When the ScAl3(111)/Ag2BaS2(0001) interface is calculated with r2SCAN+rVV10 (remark: this method failed a lab check: work of separation), the work of separation is 1.21 J/m². When the Ra(111)/AcH2(111) interface is calculated with r2SCAN+rVV10, the work of separation is 0.63 J/m², the shortest distance across is 2.67 Å and the contact potential is -0.05 eV. When the ScB2(10-11)/BeO(11-20) interface is calculated with r2SCAN+rVV10 (remark: this method failed a lab check: work of separation), the work of separation is 0.643 J/m². We ran r2SCAN+rVV10 on the WN(10-10)/monoclinic ZrO2(110) interface (remark: this method failed a lab check: work of separation) and found that its work of separation is 1.59 J/m².